Calculated properties

We ran r2SCAN+U+rVV10 on Cl$_{7}$InMn$_{2}$Rb$_{2}$ (I4/mmm) and found that its calculated electronic band gap is 4.44 eV.
When RaPdO3 (P63/mmc) is calculated with HSE06 hybrid DFT, the calculated electronic band gap is 3.05 eV.
We ran HSE06+D3(BJ) on N$_{2}$S$_{2}$Sb (C2/m) and found that its calculated electronic band gap is 0.00 eV.
We ran HSE06 hybrid DFT on Ba$_{3}$N$_{2}$Sb$_{2}$Sr$_{3}$ (P6$_{3}$/mmc) and found that its calculated electronic band gap is 1.34 eV.
When CaSe$_{3}$Sn$_{2}$ (P-3m1) is calculated with DD-r2SCANH, the calculated electronic band gap is 0.82 eV.
When LiBa3RhO6 (C2/c) is calculated with HSE06 hybrid DFT, the calculated electronic band gap is 1.39 eV.
When Ac$_{2}$CeK$_{3}$S$_{6}$ (C2/m) is calculated with HSE06 hybrid DFT, the calculated electronic band gap is 3.23 eV.
We ran HISS+SOC on SiZn$_{5}$ (P-62m) and found that its calculated electronic band gap is 0.00 eV.
When Mn2Nb3VO12 (Pc) is calculated with HSE06 hybrid DFT, the calculated electronic band gap is 2.37 eV.
We ran PBEsol+DMFT on Mn7PdN2 (P4/mmm) (remark: not the ground state) and found that its calculated electronic band gap is 0.00 eV.
When AlGaMgSe$_{4}$ (P222) (1 + 1 superlattice) is calculated with HSE06 hybrid DFT, the calculated electronic band gap is 2.44 eV.
When orthorhombic Ta2NbAsSb2 (Amm2, no. 38) is calculated with HSE06 hybrid DFT, the calculated electronic band gap is 0.00 eV.